DFT-HSE06 gives interstitial Br in amorphous SiO2 (mean over sites) (remark: this method failed its lab check; a learned potential made the glass; HSE06 spreads holes too much in silica) a (+1/0) CTL above the VBM of 1.79 eV, a (+1/0) CTL below the CBM of 5.70 eV, a (0/-1) CTL above the VBM of 3.98 eV and a (0/-1) CTL below the CBM of 3.51 eV.
DFT-HSE06 predicts that the point defect Ni_i in t-zirconium dioxide (remark: further charges may be stable) has a (+1/0) CTL above the VBM of 4.86 eV and a (+1/0) CTL below the CBM of 0.86 eV.
DFT-HSE06 gives N on P's site in zinc-blende GaP (F-43m) a (0/-1) CTL above the VBM of 2.25 eV and a (0/-1) CTL below the CBM of 0.02 eV. Measurements on GaP (F-43m) find a defect level below the conduction band of 0.01 eV (for N, isoelectronic acceptor, N on P site) and a defect level below the conduction band of 0.01 eV (for N, isoelectronic trap (acceptor-like), N on P site).
DFT-HSE06 predicts that the point defect H_i in 2H-gallium(II) sulfide has a (+1/-1) CTL above the VBM of 1.29 eV and a (+1/-1) CTL below the CBM of 1.11 eV.
DFT-HSE06 gives Cu vacancy in příbramite (CuSbSe2) (Pnma) a (0/-1) CTL above the VBM of 0.02 eV and a (0/-1) CTL below the CBM of 1.18 eV.
DFT-HSE06 gives the point defect Vac_O in O63.64La18.18Si18.18 glass (mean across sites) (remark: this method failed its lab check; a learned potential made the glass) a (-1/-2) CTL above the VBM of 5.57 eV, a (-1/-2) CTL below the CBM of 0.26 eV, a (+2/0) CTL above the VBM of 3.74 eV, a (+2/0) CTL below the CBM of 2.09 eV, a (0/-2) CTL above the VBM of 5.42 eV and a (0/-2) CTL below the CBM of 0.41 eV.
r2SCAN with HSE06 band edges gives the point defect Zr_Er in K4Er3ScO8 (#166) (remark: further charges may be stable; 4f levels left out) a (+1/0) CTL above the VBM of 4.61 eV and a (+1/0) CTL below the CBM of 0.89 eV.
DFT-HSE06 gives the point defect Re_Hf in O66.67Hf33.33 glass (mean across sites) (remark: this method failed its lab check; a learned potential made the glass) a (0/-1) CTL above the VBM of 3.78 eV and a (0/-1) CTL below the CBM of 1.84 eV.